First-principles data

monoclinic CsPu$_2$F$_8$ (C2/m, monoclinic) was studied in r2SCAN+U, where its principal EFG component V$_{zz}$ at the Cs site equals -1.12 ×10²¹ V/m², its EFG asymmetry parameter η at the Cs site equals 0.05, its magnitude of the Cs quadrupole coupling constant equals 0.093 MHz and its highest NQR transition frequency for Cs equals 0.020 MHz.

orthorhombic YCu$_4$Al (Cmmm, orthorhombic) was studied in r²SCAN, where its principal EFG component V$_{zz}$ at the Y site equals 4.79 ×10²¹ V/m², its EFG asymmetry parameter η at the Y site equals 0.21, its principal EFG component V$_{zz}$ at the Al site equals 0.86 ×10²¹ V/m², its EFG asymmetry parameter η at the Al site equals 0.11, its magnitude of the Al quadrupole coupling constant equals 3.05 MHz and its highest NQR transition frequency for Al equals 0.912 MHz.

rhombohedral Sc$_4$NiPd$_2$Ag (R$\bar{3}$m, rhombohedral) was studied in r²SCAN, where its principal EFG component V$_{zz}$ at the Ni site equals 1.47 ×10²¹ V/m², its EFG asymmetry parameter η at the Ni site equals 0.00, its magnitude of the Ni quadrupole coupling constant equals 5.76 MHz, its highest NQR transition frequency for Ni equals 2.88 MHz, its principal EFG component V$_{zz}$ at the Pd site equals -0.24 ×10²¹ V/m² and its EFG asymmetry parameter η at the Pd site equals 0.00.

Within r²SCAN, Aurivillius-phase Bi$_2$W$_2$O$_9$ (Pbcn, orthorhombic) is found to have a principal EFG component V$_{zz}$ at the Bi site of -41.1 ×10²¹ V/m², an EFG asymmetry parameter η at the Bi site of 0.44, a magnitude of the Bi quadrupole coupling constant of 419 MHz, a highest NQR transition frequency for Bi of 68.8 MHz, a principal EFG component V$_{zz}$ at the W site of -27.8 ×10²¹ V/m² and an EFG asymmetry parameter η at the W site of 0.49.

Within r2SCAN+U, orthorhombic SrCaFe$_2$O$_5$ (Pna2$_1$, orthorhombic) is found to have a principal EFG component V$_{zz}$ at the Sr site of 4.22 ×10²¹ V/m², an EFG asymmetry parameter η at the Sr site of 0.33, a magnitude of the Sr quadrupole coupling constant of 31.1 MHz, a highest NQR transition frequency for Sr of 5.14 MHz, a principal EFG component V$_{zz}$ at the Ca site of 2.59 ×10²¹ V/m² and an EFG asymmetry parameter η at the Ca site of 0.23.

Within r²SCAN, BaAl4 (I4/mmm) is found to have a principal EFG component V$_{zz}$ at the Ba site of 3.08 ×10²¹ V/m², an EFG asymmetry parameter η at the Ba site of 0.00, a magnitude of the Ba quadrupole coupling constant of 17.5 MHz and a highest NQR transition frequency for Ba of 8.77 MHz.

Within r²SCAN, tetragonal MgZr$_3$ (I4/mmm, tetragonal) is found to have a principal EFG component V$_{zz}$ at the Mg site of 0.35 ×10²¹ V/m², an EFG asymmetry parameter η at the Mg site of 0.00, a magnitude of the Mg quadrupole coupling constant of 1.67 MHz and a highest NQR transition frequency for Mg of 0.500 MHz.

Within r²SCAN, orthorhombic Y$_3$AgAu$_2$Zn$_2$In (Amm2, orthorhombic) is found to have a principal EFG component V$_{zz}$ at the In site of -8.50 ×10²¹ V/m², an EFG asymmetry parameter η at the In site of 0.13, a magnitude of the In quadrupole coupling constant of 159 MHz and a highest NQR transition frequency for In of 26.4 MHz.

Within r²SCAN, Y2Hf2O5S2 (I4/mmm) is found to have a principal EFG component V$_{zz}$ at the S site of -0.68 ×10²¹ V/m², an EFG asymmetry parameter η at the S site of 0.00, a magnitude of the S quadrupole coupling constant of 1.14 MHz and a highest NQR transition frequency for S of 0.569 MHz.

tetragonal Sr$_5$OS$_4$ (I4, tetragonal) was studied in r2SCAN+rVV10, where its principal EFG component V$_{zz}$ at the O site equals -0.30 ×10²¹ V/m², its EFG asymmetry parameter η at the O site equals 0.00, its magnitude of the O quadrupole coupling constant equals 0.186 MHz, its highest NQR transition frequency for O equals 0.056 MHz, its principal EFG component V$_{zz}$ at the S site equals -1.06 ×10²¹ V/m² and its EFG asymmetry parameter η at the S site equals 0.28.

LaNiIn5 (P4/mmm) was studied in r²SCAN, where its principal EFG component V$_{zz}$ at the La site equals 2.25 ×10²¹ V/m², its EFG asymmetry parameter η at the La site equals 0.00, its magnitude of the La quadrupole coupling constant equals 11.2 MHz, its highest NQR transition frequency for La equals 2.41 MHz, its principal EFG component V$_{zz}$ at the Ni site equals -0.95 ×10²¹ V/m² and its EFG asymmetry parameter η at the Ni site equals 0.00.

orthorhombic AuSn$_4$Sb (Cmcm, orthorhombic) was studied in r²SCAN, where its principal EFG component V$_{zz}$ at the Sb site equals -8.11 ×10²¹ V/m², its EFG asymmetry parameter η at the Sb site equals 0.41, its magnitude of the Sb quadrupole coupling constant equals 106 MHz and its highest NQR transition frequency for Sb equals 31.0 MHz.

hexagonal Y$_3$Mg$_3$IrCuGa (P$\bar{6}$, hexagonal) was studied in r²SCAN, where its principal EFG component V$_{zz}$ at the Y site equals 4.90 ×10²¹ V/m², its EFG asymmetry parameter η at the Y site equals 0.18, its principal EFG component V$_{zz}$ at the Mg site equals 0.22 ×10²¹ V/m², its EFG asymmetry parameter η at the Mg site equals 0.41, its magnitude of the Mg quadrupole coupling constant equals 1.07 MHz and its highest NQR transition frequency for Mg equals 0.312 MHz.

orthorhombic NaTlCa$_2$F$_8$ (Pmmm, orthorhombic) was studied in r²SCAN, where its principal EFG component V$_{zz}$ at the Ca site equals 1.35 ×10²¹ V/m², its EFG asymmetry parameter η at the Ca site equals 0.70, its magnitude of the Ca quadrupole coupling constant equals 1.34 MHz and its highest NQR transition frequency for Ca equals 0.271 MHz.

rhombohedral ZnGaSn$_2$ (R3m, rhombohedral) was studied in r²SCAN, where its principal EFG component V$_{zz}$ at the Zn site equals 0.17 ×10²¹ V/m², its EFG asymmetry parameter η at the Zn site equals 0.00, its magnitude of the Zn quadrupole coupling constant equals 0.489 MHz, its highest NQR transition frequency for Zn equals 0.147 MHz, its principal EFG component V$_{zz}$ at the Ga site equals 0.88 ×10²¹ V/m² and its EFG asymmetry parameter η at the Ga site equals 0.00.

tetragonal Y$_2$FeZnC (P4/mmm, tetragonal) was studied in r²SCAN, where its principal EFG component V$_{zz}$ at the Y site equals -16.8 ×10²¹ V/m², its EFG asymmetry parameter η at the Y site equals 0.26, its principal EFG component V$_{zz}$ at the Fe site equals -11.7 ×10²¹ V/m², its EFG asymmetry parameter η at the Fe site equals 0.00, its principal EFG component V$_{zz}$ at the Zn site equals -0.74 ×10²¹ V/m² and its EFG asymmetry parameter η at the Zn site equals 0.00.

orthorhombic Y$_3$Zn$_3$Al$_2$ (Cmcm, orthorhombic) was studied in r²SCAN, where its principal EFG component V$_{zz}$ at the Al site equals 1.31 ×10²¹ V/m², its EFG asymmetry parameter η at the Al site equals 0.68, its magnitude of the Al quadrupole coupling constant equals 4.65 MHz and its highest NQR transition frequency for Al equals 1.30 MHz.

tetragonal La$_4$MgGa$_3$ (P4/mmm, tetragonal) was studied in r²SCAN, where its principal EFG component V$_{zz}$ at the La site equals 2.94 ×10²¹ V/m², its EFG asymmetry parameter η at the La site equals 0.79, its magnitude of the La quadrupole coupling constant equals 14.6 MHz, its highest NQR transition frequency for La equals 2.93 MHz, its principal EFG component V$_{zz}$ at the Mg site equals 0.15 ×10²¹ V/m² and its EFG asymmetry parameter η at the Mg site equals 0.00.

hexagonal La$_2$RuIr$_3$ (P6$_3$/mmc, hexagonal) was studied in r²SCAN, where its principal EFG component V$_{zz}$ at the La site equals 2.42 ×10²¹ V/m², its EFG asymmetry parameter η at the La site equals 0.00, its magnitude of the La quadrupole coupling constant equals 12.0 MHz, its highest NQR transition frequency for La equals 2.58 MHz and its EFG asymmetry parameter η at the Ru site equals 0.00.

La3NiN (Pnma) was studied in r²SCAN, where its principal EFG component V$_{zz}$ at the Ni site equals 6.23 ×10²¹ V/m², its EFG asymmetry parameter η at the Ni site equals 0.09, its magnitude of the Ni quadrupole coupling constant equals 24.4 MHz, its highest NQR transition frequency for Ni equals 12.2 MHz, its principal EFG component V$_{zz}$ at the N site equals 0.55 ×10²¹ V/m² and its EFG asymmetry parameter η at the N site equals 0.66.

Within r2SCAN+U+rVV10, CsZn2CrI8 (R-3) is found to have a principal EFG component V$_{zz}$ at the Cs site of 5.28 ×10²¹ V/m², an EFG asymmetry parameter η at the Cs site of 0.00, a magnitude of the Cs quadrupole coupling constant of 0.438 MHz, a highest NQR transition frequency for Cs of 0.094 MHz, a principal EFG component V$_{zz}$ at the Zn site of -2.86 ×10²¹ V/m² and an EFG asymmetry parameter η at the Zn site of 0.00.

Within r²SCAN, orthorhombic Y$_4$InSi$_3$ (Pmm2, orthorhombic) is found to have a principal EFG component V$_{zz}$ at the In site of -8.86 ×10²¹ V/m², an EFG asymmetry parameter η at the In site of 0.87, a magnitude of the In quadrupole coupling constant of 165 MHz and a highest NQR transition frequency for In of 25.8 MHz.

Within r²SCAN, monoclinic Au$_8$Zn$_2$Al (C2/m, monoclinic) is found to have a principal EFG component V$_{zz}$ at the Zn site of -3.75 ×10²¹ V/m², an EFG asymmetry parameter η at the Zn site of 0.80, a magnitude of the Zn quadrupole coupling constant of 11.1 MHz, a highest NQR transition frequency for Zn of 3.02 MHz, a principal EFG component V$_{zz}$ at the Al site of 2.16 ×10²¹ V/m² and an EFG asymmetry parameter η at the Al site of 0.82.

HfNi4Al (F-43m) was studied in r²SCAN, where its principal EFG component V$_{zz}$ at the Hf site equals 0.00 ×10²¹ V/m², its principal EFG component V$_{zz}$ at the Ni site equals -4.62 ×10²¹ V/m², its EFG asymmetry parameter η at the Ni site equals 0.00, its magnitude of the Ni quadrupole coupling constant equals 18.1 MHz, its highest NQR transition frequency for Ni equals 9.04 MHz and its principal EFG component V$_{zz}$ at the Al site equals 0.00 ×10²¹ V/m².